[r²SCAN] SrGa2P2 (space group P63/mmc): volume = 22.4 A^3/atom
[r²SCAN] Ba4InPu3O12 (space group Im-3m, no. 229): formation enthalpy = -3.07 eV atom⁻¹
[GGA-PBEsol] Sc2Zn3Ge (space group Fmmm, no. 69): volume = 16.7 A^3/atom
[r²SCAN] ZnNi5Se8 (space group F-43m, no. 216): relative change in magnetic moment per unit volumetric strain, (dM/M)/(dV/V) = 2.62, bulk modulus −V(∂P/∂V) = 82.5 GPa
[r²SCAN+rVV10] K8BaSe6 (space group I-42m, no. 121): Vzz(K) = -0.32 ×10²¹ V/m², K quadrupolar asymmetry parameter ηQ = 0.59, abs(CQ) for K = 0.466 MHz, max. NQR freq. (K) = 0.247 MHz, Vzz(Ba) = 11.0 ×10²¹ V/m², Ba quadrupolar asymmetry parameter ηQ = 0.00
[r²SCAN] Ti4CuAlN2 (space group P-6m2): Ti 3d orbital occupancy per atom = 2.7, occupied Ti 3d band centre relative to EF = -2.38 eV, Cu 3d orbital occupancy per atom = 9.7, occupied Cu 3d band centre relative to EF = -3.05 eV, Al 3p orbital occupancy per atom = 2.4, occupied Al 3p band centre relative to EF = -2.87 eV
[HSE06 with spin–orbit coupling] Hg0.3125Zn0.5625Cd0.125S/Al0.25Ga0.75As0.4375P0.5Sb0.0625 heterostructure, coherently strained to (110)-oriented Ge: valence band offset Ev(Hg0.3125Zn0.5625Cd0.125S) − Ev(Al0.25Ga0.75As0.4375P0.5Sb0.0625) = -0.993 eV, theoretical Eg(Hg0.3125Zn0.5625Cd0.125S) = 1.894 eV, theoretical Eg(Al0.25Ga0.75As0.4375P0.5Sb0.0625) = 1.837 eV
[r²SCAN+rVV10] tetragonal In(110) deposited on cubic LaPt2(111), fit 4: separation work = 2.42 J/m2, d_min (film–substrate) = 2.69 Å, CPD = 0.323 eV
[r²SCAN with HSE06 band edges] Sr(NO3)2 (space group Pa-3), Sr vacancy, in equilibrium with the phases into which the crystal would decompose: formation energy (charge +1, Fermi level at VBM) = 5.30 eV, formation energy (charge 0, Fermi level at VBM) = 6.38 eV, formation energy (charge -1, Fermi level at VBM) = 7.55 eV, formation energy (charge -2, Fermi level at VBM) = 11.04 eV
[r²SCAN] BaSn(PO4)2 (space group P-3): elastic tensor component C15 = -2.2 GPa
[r²SCAN+U+rVV10] ordered CuI0.5Cl1.5 (space group Pm, no. 6): minimum copper–chlorine bond distance d_min = 2.29 Å, minimum copper–iodine bond distance d_min = 2.59 Å
[r²SCAN+U] NiZr2O5 (space group P21/c, no. 14) (remark: the magnetic order is undecided): site magnetic moment (max.) = 1.64 μB, magnetization = 0.26 T, ferromagnetic stabilization energy relative to the lowest competing magnetic order = 0.0 meV per magnetic atom
[r²SCAN+rVV10] orthorhombic SiP2 (space group Pbam, no. 55), at a temperature of 300 K: intragranular κ_lat along the a axis (grain size 100 nm) = 5.9 W/m·K, lattice thermal conductivity κL of an individual 100 nm crystallite along the b axis = 1.0 W/m·K, c-axis lattice thermal conductivity of a single 100 nm grain = 40 W/m·K
[r²SCAN] Nb2BC (space group Cmcm): unscreened free-carrier plasma energy ħω_p = 4.80 eV, smallest principal value of unscreened ħω_p = 4.55 eV, lowest bulk plasmon energy = 22.61 eV, percentage of solar radiation absorbed by an opaque slab = 45 %, luminous transmittance of a 10 nm thick film = 20 %, hyperbolic spectral bandwidth Δ(ħω) = 0.00 eV
[GGA-PBEsol] ordered Ba0.25Sr0.25Ca0.5S2 (space group P422, no. 89): softest optical mode frequency at q = 0 (negative if unstable) = 68.83 cm^-1
[r²SCAN] BaGaAl (space group P4/nmm, no. 129): spectral reflectance R(λ) at 450 nm = 53 %, spectral reflectance R(λ) at 550 nm = 57 %, spectral reflectance R(λ) at 633 nm = 56 %, spectral reflectance R(λ) at 650 nm = 56 %
[r²SCAN] Y3SnS6 (space group Cmc21, no. 36): unscreened plasma frequency = 1.10 eV, vF,rms = 2.93 ×10⁵ m/s, bulk resistivity × electron mean free path = 136 ×10⁻¹⁶ Ω m², lowest Drude plasma frequency = 0.20 eV, maximum plasma energy ħω_p = 1.89 eV, figure of merit ρλ along the optimal transport axis = 48.0 ×10⁻¹⁶ Ω m²
[r²SCAN+rVV10 with HSE06 band edges] cubic Ti3AlN(100) on a tetragonal ZrSiO4(110) substrate (remark: this method failed a lab check: a barrier's change between two metals on one substrate): Ec − EF at the interface = 1.33 eV, EF − Ev at the interface = 5.16 eV
[r²SCAN] Ba2CaAg (space group P4mm): resistivity–mean free path product along the worst axis = 107 ×10⁻¹⁶ Ω m²
[r²SCAN+rVV10] C8H11N5O4 (space group P-1, no. 2): minimum hydrogen–nitrogen bond distance d_min = 1.01 Å, minimum hydrogen–oxygen bond distance d_min = 1.05 Å, minimum carbon–hydrogen bond distance d_min = 1.08 Å, minimum carbon–oxygen bond distance d_min = 1.23 Å, minimum carbon–nitrogen bond distance d_min = 1.31 Å
[r²SCAN] AuGa3O6 (space group P2/m): formation enthalpy = -1.57 eV atom⁻¹
[WC] KLuTe2 (space group R-3m, no. 166): conduction-band effective mass = 0.44 mₑ
[r²SCAN+rVV10] NiAu2Sb6 (space group P-31m): electronic density of states N(EF) with SO coupling = 0.38 per eV per atom
[GGA-PBEsol] BaGeAs2O8 (space group C2/m, no. 12): softest optical mode frequency at q = 0 (negative if unstable) = 53.06 cm^-1, average high-frequency dielectric constant = 3.397, isotropically averaged refractive index n(λ → ∞) = 1.843